First-principles data

At the r2SCAN+rVV10 level, Cmcm CaAg(001) on Pm-3m CuAu3(110) shows a work of interfacial separation of 2.67 J m-2, a shortest interfacial contact distance of 2.73 angstrom and a work function of the film minus that of the substrate of -1.92 eV.
At the DFT-r2SCAN level, an iron diantimonide(121) slab (space group Pnnm) shows a surface energy γ of 0.85 J m-2.
At the DFT-HSE06 level, CuZrP2 (space group P4/nmm) shows a calculated E_gap of 0.00 eV.
According to r2SCAN+rVV10 shifted to the HSE06 gap, (N2H5)(BF4) (space group C2/c) has a lowest photon energy with direct absorption coefficient α_dir ≥ 1 μm⁻¹ of 8.85 eV, a calculated offset of the absorption onset above the band gap of 0.56 eV, a lowest photon energy with direct absorption coefficient α_dir ≥ 10 μm⁻¹ of 10.24 eV, a direct-transition absorption coefficient α(589 nm) of 0.00 per μm and a limiting efficiency of a 0.5-micrometre-thick solar cell based on the direct absorption spectrum of 0.0 %.
At the vdW-DF level, a V4Pd(010) slab (space group Fmmm) (d_slab = 4.2 Å) shows an average DOS within approximately ±0.2 eV of the Fermi level of 1.153 states/eV per atom.
At the r2SCAN+rVV10 level, BaYAuSe3 (space group Pnma) shows a DOS-weighted average of E − E_VBM over occupied Se 4p states of -2.62 eV.
According to r2SCAN+rVV10, RbCdInBr6 (space group P312) has a hull distance of 29 meV/atom, a cohesion energy of 2.75 eV/atom and a mass density of 4.13 g/cm³.
At the DFT-r2SCAN level, barium tetrafluoroborate (space group C2/m) shows a highest LO frequency of the IR-active modes of 1215 cm^-1.